| Formula | Symmetry | Method | Bulk modulus [GPa] |
|---|---|---|---|
| AlGa3Se4Te2 | Cm | PET-MAD-S 1.6+D3(BJ) (machine-learned potential) | 32 |
| Cu3Mn3Te8 | R-3m | r2SCAN | 56 |
| TaVC2 | R-3m | r2SCAN | 291 |
| GaB2NP2 | P3m1 | PET-MAD-S 1.6 (machine-learned potential) | 164 |